First-principles data

At the r2SCAN with HSE06 band edges level, silver incorporated on the indium sublattice (Ag_In) in rhombohedral GaInO₄Zn (space group R3m, no. 160) (at the defect's most favorable μ limit) shows a formation energy (charge -1, Fermi level at VBM) of 4.21 eV and a formation energy (charge -2, Fermi level at VBM) of 7.13 eV.
At the r²SCAN level, BaRuTeO6 (space group P312) shows a per-atom electron population of the occupied Ba(5p) states of 5.9, a mean energy of the filled barium 5p states measured from the valence band edge of -11.99 eV, a per-atom electron population of the occupied Ru(4d) states of 5.8, a mean energy of the filled ruthenium 4d states measured from the valence band edge of -3.74 eV, a per-atom electron population of the occupied Te(5s) states of 0.8 and a mean energy of the filled tellurium 5s states measured from the valence band edge of -10.65 eV.
At the r2SCAN+rVV10 level, tetragonal SbVW (space group I4/mmm, no. 139) shows an average volume of vanadium atoms by Bader partitioning of 10.8 Å3, an average volume of tungsten atoms by Bader partitioning of 17.5 Å3 and an average volume of antimony atoms by Bader partitioning of 29.1 Å3.
According to r²SCAN, cubic Al₇Cu (space group Fm3̄m, no. 225) has a reflection dip wavelength λ_dip of 670 nm and a reflectivity at the bottom of the spectral dip of 81 %.
At the r²SCAN level, monoclinic B₄Nd₂Ni₅ (space group C2/m, no. 12) (remark: 4f levels left out) shows a calculated E_gap of 0.00 eV.
According to r2SCAN+SOC, tetragonal AuV (space group P4/nmm, no. 129) has a net magnetization of 0.44 μB/atom.
According to r2SCAN+U shifted to the HSE06 gap, monoclinic Cr₂O₁₂P₃Te (space group Cc, no. 9) has a calculated absorption threshold measured from the band-gap energy of 0.37 eV, a threshold energy for direct absorption of 10 per micrometer of 3.31 eV, a 589 nm absorption coefficient due to k-conserving transitions of 0.00 per μm and a theoretical maximum power conversion efficiency of a 0.5 μm thick solar cell from direct absorption of 5.0 %.
At the r²SCAN level, monoclinic GaNi₂Y₂ (space group C2/c, no. 15) shows an ωp of 2.87 eV, a root-mean-square Fermi velocity of 2.79 ×10⁵ m/s, a ρλ of 18.1 ×10⁻¹⁶ Ω m², a lowest free-carrier plasma energy of 2.51 eV, a highest plasma frequency ωp in any direction of 3.24 eV and a resistivity scaling figure of merit ρλ for the best axis of 15.0 ×10⁻¹⁶ Ω m².
According to HSE, a (133)-oriented surface of orthorhombic SSe (space group Fddd, no. 70) (SSe termination above SSe and SSe, from the bulk band edges) has an E_vac − E_CBM of 3.56 eV.
According to EAM (force field), orthorhombic Al₃NiTi₂ (space group Cmmm, no. 65) (remark: doubtful: it relaxed to a cell whose proportions differ from the given one's by over 8%) has an average volume per atom of 16.1 Å^3/atom.
According to r2SCAN+U, Rb2MnO4 (space group Pnma) (remark: the magnetic order is undecided) has a highest magnetic moment on any atom of 0.82 Bohr magnetons, a saturation magnetization of 0.09 T and an energy by which FM order is favored over the best competing order of 0.0 meV per magnetic atom.
At the GGA-PBEsol level, the (311) surface of Ag (space group Fm-3m) (15.9 Å film) shows a mean density of states in a window of roughly ±0.2 eV centred on EF of 0.278 states/eV per atom.
At the r2SCAN+rVV10 level, monoclinic Bi₄PdPt₂ (space group C2/m, no. 12) shows a bulk modulus B of 80 GPa.
According to r2SCAN+U, trigonal Br₆CsNpSr (space group P3̄1c, no. 163) has a μ_Np of 3.78 Bohr magnetons.
According to r²SCAN, tetragonal O₄RhZn₂ (space group P4₁22, no. 91) has an electric field gradient Vzz at Rh of -14.2 ×10²¹ V/m² and a (Vxx − Vyy)/Vzz at the Rh site of 0.12.
According to r2SCAN+U, monoclinic NbO₄V (space group P2₁/c, no. 14) has an E_above_hull of 15 meV per atom and a calculated density of 5.17 g/cm³.